First-principles data

We ran r²SCAN on Ca6Si5N2 [Pmmn, orthorhombic] and found that its V/N is 21 A^3/atom.
When gallium molybdenum fluoride (GaMoF6) [R-3, rhombohedral] is calculated with r2SCAN+U, the V/N is 13 A^3/atom.